Computed values

Formula, Symmetry, Theory, Result
Cs2PdI2Br2, Pmm2, r2SCAN+rVV10, mean Bader basin volume (Cs) 38.8 Å³; mean Bader basin volume (Pd) 26.4 Å³; mean Bader basin volume (I) 49.8 Å³; mean Bader basin volume (Br) 39.4 Å³
monoclinic Cs3GaTe3, "C2/m, No. 12", r2SCAN+rVV10, mean Bader basin volume (Cs) 42.4 Å³; mean Bader basin volume (Ga) 18.1 Å³; mean Bader basin volume (Te) 56.2 Å³
rhombohedral In6GeBr8, "R-3, No. 148", r2SCAN+rVV10, mean Bader basin volume (In) 31.2 Å³; mean Bader basin volume (Ge) 17.0 Å³; mean Bader basin volume (Br) 36.1 Å³
Ba5Bi2O10, Cc, r2SCAN meta-GGA, mean Bader basin volume (Ba) 25.2 Å³; mean Bader basin volume (Bi) 12.7 Å³; mean Bader basin volume (O) 16.2 Å³
orthorhombic ordered Cs0.75K0.25Au, "Pmmm, No. 47", r2SCAN meta-GGA, mean Bader basin volume (Cs) 35.2 Å³; mean Bader basin volume (K) 22.3 Å³; mean Bader basin volume (Au) 42.0 Å³
Y6IrO12, R-3, r2SCAN meta-GGA, mean Bader basin volume (Y) 12.4 Å³; mean Bader basin volume (Ir) 10.9 Å³; mean Bader basin volume (O) 14.2 Å³
monoclinic Cs3Cr2O8H, "C2/m, No. 12", r2SCAN meta-GGA, mean Bader basin volume (Cs) 34.6 Å³; mean Bader basin volume (Cr) 7.3 Å³; mean Bader basin volume (O) 18.1 Å³; mean Bader basin volume (H) 1.2 Å³
hexagonal Ti6In2Ge, "P-62m, No. 189", r2SCAN meta-GGA, mean Bader basin volume (Ti) 14.1 Å³; mean Bader basin volume (In) 28.3 Å³; mean Bader basin volume (Ge) 23.7 Å³
hexagonal ordered Rb2.5K0.5Bi, "P-6m2, No. 187", r2SCAN+rVV10, mean Bader basin volume (Rb) 36.6 Å³; mean Bader basin volume (K) 29.3 Å³; mean Bader basin volume (Bi) 85.8 Å³
tetragonal PaTc2Ga, "P4/mmm, No. 123", r2SCAN meta-GGA, mean Bader basin volume (Pa) 18.2 Å³; mean Bader basin volume (Tc) 17.3 Å³; mean Bader basin volume (Ga) 14.6 Å³
cubic Y6MgTe8, "Fm-3m, No. 225", r2SCAN+rVV10, mean Bader basin volume (Y) 16.9 Å³; mean Bader basin volume (Mg) 6.9 Å³; mean Bader basin volume (Te) 43.6 Å³
tetragonal In2IrO6, "P4_2/mnm, No. 136", r2SCAN meta-GGA, mean Bader basin volume (In) 11.8 Å³; mean Bader basin volume (Ir) 10.8 Å³; mean Bader basin volume (O) 12.7 Å³
wurtzite manganese(II) selenide, -, r2SCAN meta-GGA, mean Bader basin volume (Mn) 15.3 Å³; mean Bader basin volume (Se) 34.8 Å³
MgNi2P, Cmcm, r2SCAN meta-GGA, mean Bader basin volume (Mg) 5.6 Å³; mean Bader basin volume (Ni) 14.7 Å³; mean Bader basin volume (P) 16.2 Å³
orthorhombic Mg5TiIn2, "Amm2, No. 38", r2SCAN meta-GGA, mean Bader basin volume (Mg) 9.4 Å³; mean Bader basin volume (Ti) 24.3 Å³; mean Bader basin volume (In) 49.2 Å³
thiospinel zinc thiochromite, -, r2SCAN meta-GGA, mean Bader basin volume (Zn) 13.4 Å³; mean Bader basin volume (Cr) 9.6 Å³; mean Bader basin volume (S) 23.1 Å³
trigonal Hf2ZrRh3, "P-3m1, No. 164", r2SCAN meta-GGA, mean Bader basin volume (Hf) 13.3 Å³; mean Bader basin volume (Zr) 14.0 Å³; mean Bader basin volume (Rh) 21.4 Å³
monoclinic RbAgSrI4, "P2_1/m, No. 11", r2SCAN+rVV10, mean Bader basin volume (Rb) 30.7 Å³; mean Bader basin volume (Ag) 23.6 Å³; mean Bader basin volume (Sr) 21.3 Å³; mean Bader basin volume (I) 51.5 Å³
La4Zn2InAl, R-3m, r2SCAN meta-GGA, mean Bader basin volume (La) 26.0 Å³; mean Bader basin volume (Zn) 26.9 Å³; mean Bader basin volume (In) 36.0 Å³; mean Bader basin volume (Al) 32.1 Å³
monoclinic C6H6N4S4, "C2/c, No. 15", r2SCAN+rVV10, mean Bader basin volume (C) 9.0 Å³; mean Bader basin volume (H) 6.2 Å³; mean Bader basin volume (N) 14.1 Å³; mean Bader basin volume (S) 24.7 Å³
Cs2Gd2Se3S, P3m1, r2SCAN+rVV10, mean Bader basin volume (Cs) 36.6 Å³; mean Bader basin volume (Gd) 17.6 Å³; mean Bader basin volume (Se) 37.1 Å³; mean Bader basin volume (S) 33.6 Å³
Y3Sb2As, I4/mmm, r2SCAN+rVV10, mean Bader basin volume (Y) 16.4 Å³; mean Bader basin volume (Sb) 40.7 Å³; mean Bader basin volume (As) 36.5 Å³
tetragonal LaYSb2O8, "I-4, No. 82", r2SCAN meta-GGA, mean Bader basin volume (La) 17.1 Å³; mean Bader basin volume (Y) 12.3 Å³; mean Bader basin volume (Sb) 10.7 Å³; mean Bader basin volume (O) 13.9 Å³
triclinic MgV2O2F6, "P1, No. 1", r2SCAN+U, mean Bader basin volume (Mg) 4.6 Å³; mean Bader basin volume (V) 7.8 Å³; mean Bader basin volume (O) 16.6 Å³; mean Bader basin volume (F) 16.4 Å³
triclinic C11H14N4, "P-1, No. 2", r2SCAN+rVV10, mean Bader basin volume (C) 9.6 Å³; mean Bader basin volume (H) 6.1 Å³; mean Bader basin volume (N) 13.2 Å³
monoclinic CaZr5N6, "C2/m, No. 12", r2SCAN meta-GGA, mean Bader basin volume (Ca) 10.3 Å³; mean Bader basin volume (Zr) 11.6 Å³; mean Bader basin volume (N) 13.3 Å³
HfCoRhZn, F-43m, r2SCAN meta-GGA, mean Bader basin volume (Hf) 12.5 Å³; mean Bader basin volume (Co) 14.0 Å³; mean Bader basin volume (Rh) 18.8 Å³; mean Bader basin volume (Zn) 12.3 Å³
cubic Tl2MnF6, "Fm-3m, No. 225", r2SCAN+U, mean Bader basin volume (Tl) 27.9 Å³; mean Bader basin volume (Mn) 6.1 Å³; mean Bader basin volume (F) 14.6 Å³
monoclinic Ca4Ag5Ge3, "Cm, No. 8", r2SCAN meta-GGA, mean Bader basin volume (Ca) 14.3 Å³; mean Bader basin volume (Ag) 25.5 Å³; mean Bader basin volume (Ge) 25.8 Å³
CdI2-type SiS2, P-3m1, r2SCAN+rVV10, mean Bader basin volume (Si) 5.3 Å³; mean Bader basin volume (S) 24.8 Å³
orthorhombic Eu (europium), "Cmme, No. 67", r2SCAN meta-GGA, mean Bader basin volume (Eu) 43.3 Å³
IrPtSn2, P-3m1, r2SCAN meta-GGA, mean Bader basin volume (Ir) 21.7 Å³; mean Bader basin volume (Pt) 22.3 Å³; mean Bader basin volume (Sn) 17.7 Å³